First-principles data

Calculations on hexagonal ordered W$_{0.75}$Mo$_{0.25}$S$_{2}$ (space group P$\bar{6}$m2) with r2SCAN+rVV10 yield a constant-volume heat capacity at 50 K of 9.0 J/(mol K), a constant-volume heat capacity at 100 K of 25.8 J/(mol K), a constant-volume heat capacity at 200 K of 51.9 J/(mol K), a constant-volume heat capacity at 298 K of 62.7 J/(mol K), a constant-volume heat capacity at 600 K of 71.4 J/(mol K) and a constant-volume heat capacity at 1000 K of 73.5 J/(mol K).
With r²SCAN, we obtain for hexagonal LaRh$_{4}$Cu (space group P$\bar{6}$m2) a formation energy relative to the convex hull of 0.0 meV atom⁻¹, an atomisation energy per atom of 5.31 eV atom⁻¹, a DOS at the Fermi level of 0.85 per eV per atom, a Sommerfeld constant without mass enhancement of 12.00 mJ/(mol K²) and a density of 10.05 g cm⁻³.